{"formula": "Ag2Mo3Te3O16", "sg": "C2", "xc": "r²SCAN", "remark": "signs depend on the cell's orientation", "second-harmonic coefficient (d22) [pm/V]": 5.29, "second-harmonic coefficient (d16) [pm/V]": 4.70, "second-harmonic coefficient (d14) [pm/V]": 2.90, "second-harmonic coefficient (d23) [pm/V]": 1.23}
{"formula": "orthorhombic MgHgSe2", "sg": "Pmn2_1, #31", "xc": "r²SCAN", "remark": "signs depend on the cell's orientation", "second-harmonic coefficient (d33) [pm/V]": 46.2, "second-harmonic coefficient (d31) [pm/V]": -24.6, "second-harmonic coefficient (d32) [pm/V]": -15.9}
{"formula": "monoclinic Ba2ScAlO5", "sg": "Cm, #8", "xc": "r²SCAN", "remark": "signs depend on the cell's orientation", "second-harmonic coefficient (d12) [pm/V]": -1.58, "second-harmonic coefficient (d33) [pm/V]": 1.35, "second-harmonic coefficient (d13) [pm/V]": 1.16, "second-harmonic coefficient (d32) [pm/V]": -1.02, "second-harmonic coefficient (d11) [pm/V]": -0.38, "second-harmonic coefficient (d31) [pm/V]": 0.18}
{"formula": "orthorhombic scandium orthotantalate", "sg": "Pnc2, #30", "xc": "r²SCAN", "remark": "signs depend on the cell's orientation", "second-harmonic coefficient (d32) [pm/V]": -2.77, "second-harmonic coefficient (d31) [pm/V]": -2.02, "second-harmonic coefficient (d33) [pm/V]": -1.74}
{"formula": "orthorhombic BaHgS2", "sg": "Pmc2_1, #26", "xc": "r²SCAN", "remark": "signs depend on the cell's orientation", "second-harmonic coefficient (d33) [pm/V]": -21.5, "second-harmonic coefficient (d32) [pm/V]": -8.64, "second-harmonic coefficient (d31) [pm/V]": -5.51}
{"formula": "Sc2Zr8O19", "sg": "P-4m2", "xc": "r²SCAN", "remark": "signs depend on the cell's orientation", "second-harmonic coefficient (d31) [pm/V]": 0.82}
{"formula": "14H-SiC", "sg": "P3m1", "xc": "r²SCAN", "remark": "signs depend on the cell's orientation", "second-harmonic coefficient (d33) [pm/V]": 10.9, "second-harmonic coefficient (d31) [pm/V]": -5.69, "second-harmonic coefficient (d22) [pm/V]": 0.00}